Ca3O7Sc2 (I4/mmm); MACE-MPA-0 (machine-learned potential); cell volume 332.9 Å³; number of atoms in the cell 24; volume per atom 13.87 Å³
AgCl6NaSn2 (R3); r2SCAN+rVV10; cell volume (hexagonal axes, Z = 3) 829.2 Å³; volume per atom 27.64 Å³
Ba7BeBr48Ca16 (P31m); r2SCAN; unit cell volume 2642 Å³; number of atoms in the cell 72
Cs2I4O11 (P1); HSE06; unit cell volume 338.0 Å³; number of atoms in the cell 17; volume per atom 19.88 Å³
Nb4CP2N (P-3m1); PET-OMat-S (machine-learned potential); cell volume V (8 atoms) 110.0 Å³
As3LaW (R-3c); PET-MAD-S 1.6 (machine-learned potential); unit cell volume (hexagonal axes) 682.8 Å³; number of formula units Z 6
CdS (R3m); r2SCAN+D3(BJ)-ATM; conventional cell volume (hexagonal axes, Z = 9) 451.8 Å³
rocksalt ClRb; MS2; unit cell volume (Z = 4) 291.1 Å³
H6La2Ni (P21/m); r2SCAN; volume of the unit cell (18 atoms) 226.1 Å³
MoNbS4 (R3m); rev-vdW-DF2; cell volume (hexagonal axes) 329.1 Å³; number of atoms in the cell 18; volume per atom 18.29 Å³
CGe7 (P3m1); LDA; cell volume V 156.8 Å³; number of formula units Z 1; volume per atom 19.60 Å³
C3Si5 (Pm); GFN1-xTB (tight binding); unit-cell volume 110.1 Å³; number of formula units Z 1
BRuZr (P-62m); PBEsol; unit cell volume (9 atoms) 117.0 Å³
Ga2Pb (I4/mmm); BEEF-vdW; unit-cell volume 147.7 Å³; number of formula units Z 2
ThMg2 (Fd-3m); r2SCAN; conventional cell volume 626.6 Å³; number of formula units Z 8; volume per atom 26.11 Å³
HgSTeZn (P-4m2); PBE+D3(BJ); unit cell volume (8 atoms) 216.5 Å³
GeHfO4 (Cmmm); SevenNet-l3i5+D3(BJ) (machine-learned potential); unit cell volume (Z = 2) 132.8 Å³
AuNi5Sn2 (I4/mmm); PBEsol; unit cell volume (16 atoms) 214.7 Å³
AlCa2NO2 (Cmc21); r2SCAN; volume of the unit cell 350.7 Å³; number of formula units Z 4; volume per atom 14.61 Å³
Hg3Mg2Si4Sr2Zn (Cm); PBEsol; volume of the conventional unit cell 510.5 Å³; number of formula units Z 2
Al2AsGa2P3 (Fmm2); PET-OMat-S (machine-learned potential); volume of the conventional unit cell 688.6 Å³; number of formula units Z 4
N3SrZr2 (P63/mmc); r2SCAN; unit cell volume (Z = 2) 166.0 Å³
AsPt2SbSr (P4/nmm); r2SCAN; volume of the unit cell 217.0 Å³; number of atoms in the cell 10
O3Re (P6/mmm); HSE06; unit-cell volume 40.31 Å³; number of atoms in the cell 4